DFT results

orthorhombic Y3Ge5 by r2SCAN -> r2SCAN square-wire resistivity ρ (w = 8 nm, T = 300 K, any SOC correction included) 84.9 μΩ·cm, electron Drude lifetime τD at T = 300 K from r2SCAN, with spin–orbit correction if any 5.7 fs, electrical resistivity due to phonon scattering at 77 K in the Ziman approximation, using r2SCAN with any correction for spin-orbit interaction 23.54 μΩ·cm, ħω_p (r²SCAN) 2.65 eV, d ln ρe-ph/dT at T = 300 K (r2SCAN, SOC-corrected where applicable) 0.350 % per K, maximum-to-minimum directional resistivity ratio from r2SCAN with any spin-orbit coupling correction 4.28